Calculated properties

Task: estimate the PBEsol result for HfNb₂Si₆ (hafnium niobium silicide) (C222).
Answer: unit cell volume (Z = 2) 266.4 Å³

Q: What does HSE06 give for intermetallic Co₄Ga₃Pb (R3̄m)?
A: The volume of the unit cell (hexagonal axes, 24 atoms) is 313.6 Å³.

Q: What does r2SCAN give for BeAl₂S₄ (beryllium aluminum sulfide) (Fd3̄m)?
A: The cell volume V (56 atoms) is 921.2 Å³.

Task: estimate the PET-MAD-S 1.6 (machine-learned potential) result for Sr2F2ClBr (P4mm).
Answer: cell volume V (6 atoms) 126.4 Å³

Task: estimate the SevenNet-l3i5+D3(BJ) (machine-learned potential) result for HfZrTi₂Se₈ (hafnium zirconium titanium selenide) (C222) (remark: doubtful: it relaxed to a cell whose proportions differ from the given one's by over 8%).
Answer: cell volume V 534.2 Å³, number of formula units Z 2 and volume per atom 22.26 Å³

Q: What does HSE06 give for Ag₂HgSiSSe₃ (Cm)?
A: The conventional cell volume is 401.1 Å³ and the number of formula units Z is 2.

Task: estimate the HSE06 result for ZrGe₇O₁₆ (I4̄).
Answer: cell volume V (Z = 2) 862.1 Å³ and volume per atom 17.96 Å³

Q: What does AM05 give for YF₃ (yttrium fluoride) (Pm3̄m)?
A: The unit cell volume is 82.28 Å³ and the number of atoms in the cell is 4.

Q: What does PET-OMAD-S (machine-learned potential) give for Ca₃Ga₂O₆ (calcium gallium oxide) (I4/mmm)?
A: The unit-cell volume (Z = 2) is 267.7 Å³.

Q: What does r2SCAN give for intermetallic Cu₅Hg₂Al (Fmmm)?
A: The volume of the conventional unit cell is 452.1 Å³ and the number of atoms in the cell is 32.

Q: What does r2SCAN give for intermetallic Ti₂TaNbRu₄ (P4/mmm)?
A: The unit cell volume is 121.1 Å³ and the number of formula units Z is 1.

Task: estimate the PBE+D3 result for PBrCl₂ (Pnma).
Answer: unit cell volume (16 atoms) 477.9 Å³

Q: What does PBEsol give for TaVO5 (P4/nmm)?
A: The volume of the conventional unit cell is 183.8 Å³ and the number of formula units Z is 2.

Task: estimate the r²SCAN+U result for LiCaMnV₂(PO₄)₃ (Cc).
Answer: unit cell volume 910.4 Å³, number of atoms in the cell 80 and volume per atom 11.38 Å³

Q: What does PBEsol give for intermetallic ScAuAg₂ (I4/mmm)?
A: The cell volume is 139.1 Å³ and the number of atoms in the cell is 8.

Q: What does PBE give for Cs₂Sn₂Cl₃Br₃ (Pmmm)?
A: The unit cell volume is 380.8 Å³ and the number of formula units Z is 1.

Q: What does LDA give for 1T-TiSSe (P3m1)?
A: The unit cell volume (Z = 1) is 55.71 Å³.

Q: What does r2SCAN give for intermetallic NdNiRu (Imma)?
A: The unit-cell volume is 206.8 Å³, the number of formula units Z is 4 and the volume per atom is 17.23 Å³.

Task: estimate the PET-OMat-S (machine-learned potential) result for CaY₂Te₄ (calcium yttrium telluride) (P2/m).
Answer: cell volume V 245.3 Å³ and number of atoms in the cell 7

Q: What does r2SCAN give for CrMnB₃ (chromium manganese boride) (Cmcm)?
A: The unit cell volume is 161.0 Å³ and the number of atoms in the cell is 20.

Task: estimate the PET-OMat-S (machine-learned potential) result for Ca₂CrN₃ (calcium chromium nitride) (P1̄).
Answer: cell volume 165.5 Å³ and number of formula units Z 2

Task: estimate the PET-OMat-S (machine-learned potential) result for Ga₄P₂AsSb (P3m1).
Answer: cell volume 190.2 Å³, number of atoms in the cell 8 and volume per atom 23.77 Å³

Q: What does r2SCAN give for BiSb(BO₃)₂ (P1)?
A: The cell volume V (10 atoms) is 131.9 Å³.

Q: What does vdW-DF2 give for ErPdBi (F-43m)?
A: The unit-cell volume (Z = 4) is 327.0 Å³ and the volume per atom is 27.25 Å³.

Q: What does r2SCAN give for Nb2CrMn3 (R-3m)?
A: The cell volume V (hexagonal axes) is 254.9 Å³, the number of formula units Z is 3 and the volume per atom is 14.16 Å³.

Task: estimate the EAM (force field) result for intermetallic Fe₅Pt₅Pd₂ (C2/m).
Answer: volume of the unit cell (Z = 2) 314.1 Å³

Q: What does MACE-MPA-0 (machine-learned potential) give for Ti₃MoW₂Ge₂Si (Amm2)?
A: The volume of the unit cell is 280.0 Å³, the number of formula units Z is 2 and the volume per atom is 15.55 Å³.

Task: estimate the PBEsol result for Zr2Ru3NiSiGe2 (Pm).
Answer: unit cell volume (Z = 1) 136.0 Å³

Task: estimate the mBEEF result for CaS₂ (calcium sulfide) (C2/c).
Answer: conventional cell volume 278.7 Å³, number of atoms in the cell 12 and volume per atom 23.23 Å³

Task: estimate the r2SCAN result for TlLiIBr (R3m).
Answer: volume of the unit cell (hexagonal axes) 377.5 Å³ and number of atoms in the cell 12

Q: What does PBEsol give for RbBiS₂ (rubidium bismuth sulfide) (R3̄m)?
A: The volume of the conventional unit cell (hexagonal axes) is 336.2 Å³, the number of atoms in the cell is 12 and the volume per atom is 28.02 Å³.

Task: estimate the MS1 result for intermetallic BaSr (Pm3̄m).
Answer: unit cell volume (2 atoms) 124.8 Å³